Calculated properties

crystal	case	functional	remark	energy with respect to the main interfacial site when replacing Si in the silicon interior [eV]	relative energy when substituting for Si in the 5th Si atomic layer (main interface site = 0) [eV]	site energy when replacing a host atom in the third silicon atomic layer, with the main interface site taken as zero [eV]	total energy with the impurity replacing Si in the first atomic layer of Si minus that with it at the main interface site [eV]	E(Ge site, 1st atomic layer of Si0.5Ge0.5) − E(main interface site) [eV]	E(Si site, 1st atomic layer of Si0.5Ge0.5) − E(main interface site) [eV]
Ga in place of Ge or Si at the interface of Si0.5Ge0.5 on Si(110)	1.19×10¹⁴ per cm²	r2SCAN	the alloy is an ordered stand-in	0.25	0.25	0.22	0.11	0.05	0.07